First-principles data

With Boltzmann equation in r²SCAN+U, with Na's mass set to 87, we obtain for Na3Co3MnO8 in R-3m (temperature: 300, mass of: Na, mass: 87.0) (remark: without scattering by spins) a mean lattice thermal conductivity at 300 K by the Boltzmann equation in r2SCAN+U, with one element's mass changed of 12.49 W/(m K), a lattice thermal conductivity in its best direction at 300 K by the Boltzmann equation in r2SCAN+U, with one element's mass changed of 16.63 W/(m K), a lattice thermal conductivity in its worst direction at 300 K by the Boltzmann equation in r2SCAN+U, with one element's mass changed of 4.21 W/(m K), a ratio of the best direction's lattice thermal conductivity to the worst's at 300 K by the Boltzmann equation in r2SCAN+U, with one element's mass changed of 3.95, a mean lattice thermal conductivity with one isotope of each element at 300 K by the Boltzmann equation in r2SCAN+U, with one element's mass changed of 12.51 W/(m K) and a lattice thermal conductivity along a at 300 K by the Boltzmann equation in r2SCAN+U, with one element's mass changed of 16.63 W/(m K).